Computed values

Compound, Symmetry, Method, Result
Rh-Ir-Al compound RhIrAl2, Fm-3m, LDA, conventional cell volume (16 atoms) 208.9 Å³
rock-salt tin(II) telluride, Fm-3m, revPBE, unit cell volume 270.2 Å³; number of atoms in the cell 8
Co-Ni compound Co4Ni5, I4/mmm, MACE-MPA-0 (machine-learned potential), unit cell volume 197.0 Å³; number of formula units Z 2; volume per atom 10.94 Å³
Au-In compound Au2In5, C2/m, HSE06, conventional cell volume 335.0 Å³; number of formula units Z 2
ZnZrN2, P2/m, HSE06, volume of the unit cell 98.48 Å³; number of atoms in the cell 8; volume per atom 12.31 Å³
ordered GaP0.25As0.75, P-4m2, LDA, conventional cell volume 170.7 Å³; number of atoms in the cell 8
barium lanthanum gallium oxide BaLaGa2O6, Fm-3m, HSE06, volume of the unit cell (40 atoms) 486.0 Å³
calcium magnesium oxide CaMg3O4, Cmmm, r²SCAN, unit cell volume 167.4 Å³; number of formula units Z 2; volume per atom 10.46 Å³
Rb3CdMn2Cl9, P-3m1, r²SCAN+U+rVV10, unit cell volume (15 atoms) 393.4 Å³
CrC, Fm-3m, PET-OMat-S (machine-learned potential), unit-cell volume 67.39 Å³; number of atoms in the cell 8
Ni-Cu-Al compound Ni6CuAl, P4/mmm, MACE-MPA-0 (machine-learned potential), cell volume V (Z = 1) 89.79 Å³
GeSi4C, Cm, PBEsol, volume of the unit cell 199.8 Å³; number of atoms in the cell 12; volume per atom 16.65 Å³